First-principles data

Crystal & Symmetry & Functional & Spin moment of Mn [μB] & experiment \\
\hline
hexagonal BaMnO3 (barium manganese oxide) & P63mc & PBE+D3 & 2.18 & BaMnO3 (hexagonal, P63/mmc): ordered moment 3 μB (for Mn, 1.8 K) \\
cubic perovskite TlMnCl3 & Pm-3m & LDA & 4.00 & TlMnCl3 (phase not stated): ordered moment 4.7 μB (for Mn, 4.2 K, neutron diffraction) \\